{"formula": "Cr₂O₈SrZn", "sg": "R3̄", "xc": "r²SCAN", "S_vib at 50 K [J/(mol K)]": 25, "S_vib at 100 K [J/(mol K)]": 80, "S_vib at 200 K [J/(mol K)]": 182, "S_vib at 298 K [J/(mol K)]": 263, "S_vib at 600 K [J/(mol K)]": 436, "S_vib at 1000 K [J/(mol K)]": 578}
{"formula": "As₄Be₂GeSn", "sg": "I4̄", "xc": "r²SCAN", "isochoric heat capacity C_V at T = 50 K [J/(mol K)]": 43.2, "isochoric heat capacity C_V at T = 100 K [J/(mol K)]": 96.0, "isochoric heat capacity C_V at T = 200 K [J/(mol K)]": 150.4, "isochoric heat capacity C_V at T = 298 K [J/(mol K)]": 172.0, "isochoric heat capacity C_V at T = 600 K [J/(mol K)]": 192.0, "isochoric heat capacity C_V at T = 1000 K [J/(mol K)]": 196.8}
{"formula": "In₂RhSm", "sg": "Cmcm", "xc": "r²SCAN", "ΔE_hull [meV/atom]": 0.0, "D(E_F) [per eV per atom]": 0.53, "Sommerfeld constant without mass enhancement [mJ/(mol K²)]": 5.04, "volumetric mass density [g/cm³]": 9.07}
{"formula": "amorphous silicon magnesium oxide (Si₀.₅₈Mg₀.₄₂O₁.₅₈)", "xc": "r2SCAN+rVV10", "remark": "a learned potential made the glass", "vibrational entropy (300 K) [k_B per atom]": 1.77, "zero-point energy per atom [meV/atom]": 93.9}
{"formula": "MoO₆V₃", "sg": "R3", "xc": "r2SCAN+U", "S_vib at 100 K [J/(mol K)]": 29, "S_vib at 200 K [J/(mol K)]": 100, "S_vib at 298 K [J/(mol K)]": 167, "S_vib at 600 K [J/(mol K)]": 317, "S_vib at 1000 K [J/(mol K)]": 439}
{"formula": "AlCo₂", "sg": "Fd3̄m", "xc": "PBEsol+DMFT", "Sommerfeld coefficient γ [mJ/(mol K²)]": 11.082}
{"formula": "CsLi₃S₄Ti", "sg": "R3m", "xc": "a learned potential, harmonic, at constant volume, on a structure that the potential relaxed and DFT didn't", "MLIP harmonic C_V(298 K) [J/(mol K)]": 199.8}
{"formula": "Ag₂In₆Sr", "sg": "P4/mmm", "xc": "r²SCAN", "ΔE_hull [meV/atom]": 96, "cohesive energy [eV/atom]": 2.60, "D(E_F) [per eV per atom]": 0.43, "Sommerfeld constant without mass enhancement [mJ/(mol K²)]": 9.09, "volumetric mass density [g/cm³]": 7.13}
{"formula": "AuNiO₂", "sg": "C2/c", "xc": "PBEsol+DMFT", "Sommerfeld coefficient γ [mJ/(mol K²)]": 6.952}
{"formula": "a-Se-Ge-As (34 at.% Ge and 21 at.% As, balance Se)", "xc": "r2SCAN+rVV10", "remark": "a learned potential made the glass", "vibrational entropy (300 K) [k_B per atom]": 4.70, "zero-point energy per atom [meV/atom]": 28.1}
{"formula": "IrS4", "sg": "P21/c", "xc": "r2SCAN+rVV10", "S_vib at 50 K [J/(mol K)]": 11.0, "S_vib at 100 K [J/(mol K)]": 35.0, "S_vib at 200 K [J/(mol K)]": 86.5, "S_vib at 298 K [J/(mol K)]": 126.5, "S_vib at 600 K [J/(mol K)]": 207.5, "S_vib at 1000 K [J/(mol K)]": 269.5}
{"formula": "Mg5Cu6Al", "sg": "Immm", "xc": "r²SCAN", "ΔE_hull [meV/atom]": 62, "cohesive energy [eV/atom]": 3.07, "D(E_F) [per eV per atom]": 0.25, "Sommerfeld constant without mass enhancement [mJ/(mol K²)]": 7.2, "volumetric mass density [g/cm³]": 4.97}
{"formula": "O₄TaV", "sg": "C2/m", "xc": "r2SCAN+U", "S_vib at 50 K [J/(mol K)]": 5.4, "S_vib at 100 K [J/(mol K)]": 22.8, "S_vib at 200 K [J/(mol K)]": 67.2, "S_vib at 298 K [J/(mol K)]": 106.8, "S_vib at 600 K [J/(mol K)]": 195.0, "S_vib at 1000 K [J/(mol K)]": 267.6}
{"formula": "Cr2CoIr", "sg": "P4/mmm", "xc": "r²SCAN", "ΔE_hull [meV/atom]": 105, "cohesive energy [eV/atom]": 4.73, "D(E_F) [per eV per atom]": 0.98, "Sommerfeld constant without mass enhancement [mJ/(mol K²)]": 9.28, "volumetric mass density [g/cm³]": 11.61, "formation enthalpy with spin-orbit coupling [eV/atom]": -0.024}
{"formula": "ScTe₃", "sg": "Cmcm", "xc": "r2SCAN+rVV10", "ΔE_hull [meV/atom]": 89, "cohesive energy [eV/atom]": 3.74, "D(E_F) [per eV per atom]": 0.23, "Sommerfeld constant without mass enhancement [mJ/(mol K²)]": 2.20, "volumetric mass density [g/cm³]": 6.34, "formation enthalpy with spin-orbit coupling [eV/atom]": -0.805}
{"formula": "NiCuN", "sg": "P4/nmm", "case": "at 12 GPa", "xc": "PBEsol+DMFT", "Sommerfeld coefficient γ [mJ/(mol K²)]": 4.203}
{"formula": "SbSc₂Te", "sg": "R3̄m", "case": "element: Te", "xc": "r2SCAN+rVV10, harmonic, at constant volume", "molar heat capacity at constant volume at 298 K (harmonic, r²SCAN) [J/(mol K)]": 95.2}
{"formula": "NbPt", "sg": "P4/mmm", "xc": "PBEsol", "298.15 K entropy [J/(mol K)]": 68.82}
{"formula": "Ir₂Sc₃Zn", "sg": "P4/mmm", "xc": "r²SCAN", "ΔE_hull [meV/atom]": 3, "cohesive energy [eV/atom]": 5.54, "D(E_F) [per eV per atom]": 0.28, "Sommerfeld constant without mass enhancement [mJ/(mol K²)]": 4.02, "volumetric mass density [g/cm³]": 9.42, "formation enthalpy with spin-orbit coupling [eV/atom]": -0.892}
{"formula": "InIr₃Sc₂", "sg": "P3̄m1", "xc": "r²SCAN", "ΔE_hull [meV/atom]": 1, "cohesive energy [eV/atom]": 6.17, "D(E_F) [per eV per atom]": 0.07, "Sommerfeld constant without mass enhancement [mJ/(mol K²)]": 1.02, "volumetric mass density [g/cm³]": 13.08, "formation enthalpy with spin-orbit coupling [eV/atom]": -0.842}
{"formula": "AlC₂SeZr₄", "sg": "P6̄m2", "xc": "r²SCAN", "ΔE_hull [meV/atom]": 33, "cohesive energy [eV/atom]": 6.57, "D(E_F) [per eV per atom]": 0.20, "Sommerfeld constant without mass enhancement [mJ/(mol K²)]": 3.76, "volumetric mass density [g/cm³]": 6.05}
{"formula": "CaCu₂", "sg": "C2/m", "xc": "r²SCAN", "ΔE_hull [meV/atom]": 33, "cohesive energy [eV/atom]": 3.37, "D(E_F) [per eV per atom]": 0.45, "Sommerfeld constant without mass enhancement [mJ/(mol K²)]": 3.18, "volumetric mass density [g/cm³]": 4.82}
{"formula": "Cu₄HfZn₅", "sg": "P4/mmm", "xc": "r²SCAN", "ΔE_hull [meV/atom]": 46, "cohesive energy [eV/atom]": 3.05, "D(E_F) [per eV per atom]": 0.35, "Sommerfeld constant without mass enhancement [mJ/(mol K²)]": 8.3, "volumetric mass density [g/cm³]": 9.35, "formation enthalpy with spin-orbit coupling [eV/atom]": -0.123}
{"formula": "Sc6Pd5Si", "sg": "Cmmm", "xc": "r²SCAN", "ΔE_hull [meV/atom]": 38, "cohesive energy [eV/atom]": 4.98, "D(E_F) [per eV per atom]": 0.60, "Sommerfeld constant without mass enhancement [mJ/(mol K²)]": 17.0, "volumetric mass density [g/cm³]": 6.42}